First-principles data

Formula  Symmetry  Method  Result
EuVF6  R-3  r²SCAN+U  energy above hull 35 meV/atom; states at Fermi level 0.61 per eV per atom; unenhanced Sommerfeld coefficient 11.52 mJ/(mol K²); density 4.26 g/cm³
Ca2Cu4ZnGa3  P-4m2  r2SCAN  energy above hull 35 meV/atom; cohesive energy 3.27 eV/atom; states at Fermi level 0.45 per eV per atom; unenhanced Sommerfeld coefficient 10.7 mJ/(mol K²); density 5.80 g/cm³
Cu3Zn13  Amm2  r2SCAN  energy above hull 9 meV/atom; cohesive energy 1.99 eV/atom; states at Fermi level 0.19 per eV per atom; unenhanced Sommerfeld coefficient 7.2 mJ/(mol K²); density 8.07 g/cm³
Be6Ge2SiO12  P-1  r²SCAN, quasi-harmonic to first order, at constant pressure, with the electrons' part, if any  heat capacity at constant pressure at 300 K by r2SCAN 304 J/(mol K)